First-principles data

r²SCAN gives AuMg₃Ba (#221) a 400–700 nm absorption cross section per volume of a sphere in water in the small-particle limit of 18 μm²/μm³ and a 700–1350 nm absorption cross section per volume of a sphere in water in the small-particle limit of 5.4 μm²/μm³.
r2SCAN+rVV10 predicts that Ir₂PtTe₆ (#12) has a Te 5p electron count per atom (filled states) of 4.0 and a Te 5p-band center vs. E_F (occupied states) of -4.15 eV.
r2SCAN+rVV10 gives amorphous (Ga2O3)0.212(SnO2)0.4(ZnO)0.388 (remark: a learned potential made the glass) a density ρ of 5.90 g/cm3.
r²SCAN gives a disordered solid solution of Ti₂.₅V₂.₅Te₄ (#87) a heat of mixing of 40.6 meV atom⁻¹, an interaction parameter Ω of 0.293 eV per shared site, a density ρ of 6.17 g/cm3 and a unit-cell volume increase over the Vegard value of 0.3 %.
r2SCAN+U predicts that CrK₂OF₅ (#63) has a Néel point of 0.64 K, a mean-field estimate of the ordering temperature of 0.84 K, a paramagnetic Curie temperature θ_p of -0.60 K, a magnon band width of 0.50 meV, a spin-wave velocity along the fastest direction of 0.23 km/s and a minimum spin-wave velocity of 0.14 km/s.
rMGGAC gives W₇Ta (#123) (remark: doubtful) a density of states within about 0.2 eV of the Fermi energy of 0.319 states/eV per atom.
r2SCAN+rVV10 shifted to the HSE06 gap predicts that C₁₀H₁₄Cl₂N₂O₂Pd (#2) has a refractive index n at 35° from [010] (λ = 589 nm) of 1.70, a refractive index for 589 nm light polarised at an angle of 46° to the a-axis of 1.79 and a refractive index at 38° from [001] at a wavelength of 589 nm of 1.85.
HSE gives Zn₃Cd₂Se₃Te₂ (#160) (1.5 GPa) a theoretical VBM–CBM gap of 0.90 eV.
r²SCAN predicts that Y6Ag5 (Immm) has an unscreened Drude plasma frequency ħω_p of 3.16 eV, a smallest principal Drude plasma energy ħω_p of 2.41 eV, a position of the lowest plasmon resonance of 11.47 eV, a localised surface plasmon Q factor (−ε_1/ε_2) for 633 nm light of 0.55, an α_s (opaque sample) of 39 % and a visible light transmission (VLT) through a 10 nm film of 49 %.
r²SCAN predicts that Co₂Sc₅Te (#140) has an average Bader volume of Sc of 13.7 Å³, an average Bader volume of Co of 26.2 Å³ and an average Bader volume of Te of 38.4 Å³.
HSE gives Au3Bi (P63/mmc) a theoretical VBM–CBM gap of 0.00 eV.
r2SCAN+rVV10 predicts that Ba4SeS3 (P2/m) (at 300 K) has a size of cubic forces relative to harmonic forces in per cent for classical thermal motion of 19, a percentage contribution of four-phonon processes to the scattering of heat-carrying phonons of 6 and a percentage contribution of tunneling to thermal conductivity of 3.